compound & symmetry & functional & result \\
\hline
Ag2AlGaGeO6 & C2 & DFT-PBEsol & cell volume (Z = 2) 270.1 Å³; volume per atom 12.28 Å³ \\
Cs$_{3}$NiO$_{2}$(O$_{2}$)$_{2}$ & P-1, #2 & r²SCAN+U & volume of the conventional unit cell 454.2 Å³; number of atoms in the cell 20 \\
Ti2CoAl4 & Cm & DFT-r2SCAN & cell volume 207.4 Å³; number of formula units Z 2 \\
Tl$_{2}$Pb$_{2}$Se$_{3}$ & R-3m, #166 & r²SCAN+rVV10 & volume of the unit cell (hexagonal axes) 639.4 Å³; number of formula units Z 3 \\
Ag$_{2}$Cu & I4/mmm, #139 & DFT-PBEsol & volume of the conventional unit cell 89.53 Å³; number of formula units Z 2; volume per atom 14.92 Å³ \\
PbTi$_{3}$O$_{7}$ & C2/c, #15 & DFT-r2SCAN & volume of the conventional unit cell (Z = 8) 1052 Å³; volume per atom 11.96 Å³ \\
Ag$_{2}$GeS$_{3}$ & P2$_{1}$/c, #14 & MACE-MPA-0 (machine-learned potential) & cell volume 573.6 Å³; number of atoms in the cell 24; volume per atom 23.90 Å³ \\
ordered Hf$_{0.5}$Zr$_{0.5}$CoAs & P-4m2, #115 & PET-OMat-S (machine-learned potential) & volume of the unit cell 98.59 Å³; number of atoms in the cell 6; volume per atom 16.43 Å³ \\